Computed values

crystal; symmetry; theory; result
Sr3CaZn; C2/m; r2SCAN; "Bader volume averaged over Sr sites 37.4 Å³; Bader volume averaged over Ca sites 74.5 Å³; Bader volume averaged over Zn sites 41.4 Å³"
FeV2O4; C2/c; r²SCAN+U; "Bader volume averaged over Fe sites 11.4 Å³; Bader volume averaged over V sites 7.9 Å³; Bader volume averaged over O sites 12.2 Å³"
Mg4HfPd5; P4/mmm; r2SCAN; "Bader volume averaged over Mg sites 5.6 Å³; Bader volume averaged over Hf sites 13.3 Å³; Bader volume averaged over Pd sites 25.5 Å³"
ErSi; Cmcm; r2SCAN; "Bader volume averaged over Er sites 17.0 Å³; Bader volume averaged over Si sites 24.7 Å³"
Ti5VPt2; P-4m2; r2SCAN; "Bader volume averaged over Ti sites 11.5 Å³; Bader volume averaged over V sites 13.6 Å³; Bader volume averaged over Pt sites 26.7 Å³"
Co5NiAl6; Cmmm; r2SCAN; "Bader volume averaged over Co sites 17.9 Å³; Bader volume averaged over Ni sites 17.4 Å³; Bader volume averaged over Al sites 5.2 Å³"
Zr4SnSi; P4/mcc; r2SCAN; "Bader volume averaged over Zr sites 19.3 Å³; Bader volume averaged over Sn sites 26.9 Å³; Bader volume averaged over Si sites 22.8 Å³"
B2 SmZn; -; r2SCAN; "Bader volume averaged over Sm sites 21.6 Å³; Bader volume averaged over Zn sites 25.8 Å³"
Sr2Zn4Sn3Bi; P-4m2; r2SCAN; "Bader volume averaged over Sr sites 21.2 Å³; Bader volume averaged over Zn sites 19.9 Å³; Bader volume averaged over Sn sites 32.3 Å³; Bader volume averaged over Bi sites 33.3 Å³"
MnGa2Te3S; P1; r²SCAN+rVV10; "Bader volume averaged over Mn sites 16.5 Å³; Bader volume averaged over Ga sites 16.6 Å³; Bader volume averaged over Te sites 40.1 Å³; Bader volume averaged over S sites 30.3 Å³"
LiPuO2; P21/c; r²SCAN+U; "Bader volume averaged over Li sites 3.4 Å³; Bader volume averaged over Pu sites 19.6 Å³; Bader volume averaged over O sites 17.4 Å³"
BaPb2TeO6; P21/c; r2SCAN; "Bader volume averaged over Ba sites 24.4 Å³; Bader volume averaged over Pb sites 23.5 Å³; Bader volume averaged over Te sites 8.6 Å³; Bader volume averaged over O sites 14.6 Å³"
Ba2SrUO6; Fm-3m; r2SCAN; "Bader volume averaged over Ba sites 26.2 Å³; Bader volume averaged over Sr sites 15.1 Å³; Bader volume averaged over U sites 13.7 Å³; Bader volume averaged over O sites 16.0 Å³"
C14H16O4; P-1; r²SCAN+rVV10; "Bader volume averaged over C sites 9.0 Å³; Bader volume averaged over H sites 6.3 Å³; Bader volume averaged over O sites 15.3 Å³"
NaBa2CeF8; I-4m2; r²SCAN+U; "Bader volume averaged over Na sites 9.6 Å³; Bader volume averaged over Ba sites 23.6 Å³; Bader volume averaged over Ce sites 17.6 Å³; Bader volume averaged over F sites 16.3 Å³"
NaNiCo2F8; Cmmm; r²SCAN+U; "Bader volume averaged over Na sites 7.3 Å³; Bader volume averaged over Ni sites 8.8 Å³; Bader volume averaged over Co sites 8.4 Å³; Bader volume averaged over F sites 13.4 Å³"
TiMn5Co6; Immm; r2SCAN; "Bader volume averaged over Ti sites 9.0 Å³; Bader volume averaged over Mn sites 10.9 Å³; Bader volume averaged over Co sites 13.0 Å³"
C9H10N2O4; P-1; r²SCAN+rVV10; "Bader volume averaged over C sites 8.9 Å³; Bader volume averaged over H sites 5.0 Å³; Bader volume averaged over O sites 16.2 Å³; Bader volume averaged over N sites 10.0 Å³"
BaPdPtBi2; P21/m; r²SCAN+rVV10; "Bader volume averaged over Ba sites 26.6 Å³; Bader volume averaged over Pd sites 23.9 Å³; Bader volume averaged over Pt sites 25.0 Å³; Bader volume averaged over Bi sites 27.2 Å³"
Zr2RhGa3; Cm; r2SCAN; "Bader volume averaged over Zr sites 15.0 Å³; Bader volume averaged over Rh sites 21.3 Å³; Bader volume averaged over Ga sites 17.5 Å³"
Sc3Pd2PtGa3; P-62m; r2SCAN; "Bader volume averaged over Sc sites 10.9 Å³; Bader volume averaged over Pd sites 23.8 Å³; Bader volume averaged over Pt sites 23.4 Å³; Bader volume averaged over Ga sites 17.1 Å³"
Zr2Nb3Ge4; P21/c; r2SCAN; "Bader volume averaged over Zr sites 15.2 Å³; Bader volume averaged over Nb sites 15.6 Å³; Bader volume averaged over Ge sites 20.2 Å³"
Y3BiRu4O14; R-3m; r2SCAN; "Bader volume averaged over Y sites 12.1 Å³; Bader volume averaged over Bi sites 16.1 Å³; Bader volume averaged over Ru sites 11.1 Å³; Bader volume averaged over O sites 12.0 Å³"
MgPdGa6; C2/m; r2SCAN; "Bader volume averaged over Mg sites 6.7 Å³; Bader volume averaged over Pd sites 22.6 Å³; Bader volume averaged over Ga sites 18.9 Å³"
ScAu2Si; Cmcm; r2SCAN; "Bader volume averaged over Sc sites 11.2 Å³; Bader volume averaged over Au sites 22.4 Å³; Bader volume averaged over Si sites 14.1 Å³"
Li2FePuO6; R3; r²SCAN+U; "Bader volume averaged over Li sites 3.1 Å³; Bader volume averaged over Fe sites 7.5 Å³; Bader volume averaged over Pu sites 13.0 Å³; Bader volume averaged over O sites 13.4 Å³"
GaTi4S8; F-43m; r2SCAN; "Bader volume averaged over Ga sites 12.9 Å³; Bader volume averaged over Ti sites 9.3 Å³; Bader volume averaged over S sites 25.0 Å³"
Gd2Tl; P63/mmc; r2SCAN; "Bader volume averaged over Gd sites 23.4 Å³; Bader volume averaged over Tl sites 40.3 Å³"
HfCrAl5; P4/mmm; r2SCAN; "Bader volume averaged over Hf sites 16.4 Å³; Bader volume averaged over Cr sites 20.4 Å³; Bader volume averaged over Al sites 16.5 Å³"
Ag6Si2O7; P21; r2SCAN; "Bader volume averaged over Ag sites 18.2 Å³; Bader volume averaged over Si sites 2.8 Å³; Bader volume averaged over O sites 13.2 Å³"
CePuCl6; P-6; r²SCAN+U; "Bader volume averaged over Ce sites 18.9 Å³; Bader volume averaged over Pu sites 19.3 Å³; Bader volume averaged over Cl sites 27.0 Å³"
V3Mn4Ge; Pmmm; r2SCAN; "Bader volume averaged over V sites 12.0 Å³; Bader volume averaged over Mn sites 14.1 Å³; Bader volume averaged over Ge sites 17.6 Å³"